{"compound": "LiCl·H2O", "space_group": "Cmcm", "method": "r2SCAN meta-GGA", "phonon entropy Sph(50 K) [J/(mol K)]": 7.0, "phonon entropy Sph(100 K) [J/(mol K)]": 27.0, "phonon entropy Sph(200 K) [J/(mol K)]": 64.5, "phonon entropy Sph(298 K) [J/(mol K)]": 94.0, "phonon entropy Sph(600 K) [J/(mol K)]": 156.0, "phonon entropy Sph(1000 K) [J/(mol K)]": 208.0, "experiment": "LiCl(H2O) (phase not stated): standard entropy = 103 J/(mol K)"}
{"compound": "Mg₁₄NiCoO₁₆", "space_group": "Pmmm", "method": "r2SCAN+U", "phonon entropy Sph(50 K) [J/(mol K)]": 6, "phonon entropy Sph(100 K) [J/(mol K)]": 48, "phonon entropy Sph(200 K) [J/(mol K)]": 243, "phonon entropy Sph(298 K) [J/(mol K)]": 451, "phonon entropy Sph(600 K) [J/(mol K)]": 928, "phonon entropy Sph(1000 K) [J/(mol K)]": 1315}
{"compound": "KPrPdO₃", "space_group": "C2/m", "method": "r2SCAN meta-GGA", "phonon entropy Sph(50 K) [J/(mol K)]": 12.6, "phonon entropy Sph(100 K) [J/(mol K)]": 45.0, "phonon entropy Sph(200 K) [J/(mol K)]": 106.8, "phonon entropy Sph(298 K) [J/(mol K)]": 154.8, "phonon entropy Sph(600 K) [J/(mol K)]": 250.2, "phonon entropy Sph(1000 K) [J/(mol K)]": 324.6}
{"compound": "Y₂CoGa₈", "space_group": "P4/mmm", "method": "r2SCAN meta-GGA", "phonon entropy Sph(50 K) [J/(mol K)]": 44, "phonon entropy Sph(100 K) [J/(mol K)]": 143, "phonon entropy Sph(200 K) [J/(mol K)]": 298, "phonon entropy Sph(298 K) [J/(mol K)]": 400, "phonon entropy Sph(600 K) [J/(mol K)]": 587, "phonon entropy Sph(1000 K) [J/(mol K)]": 726}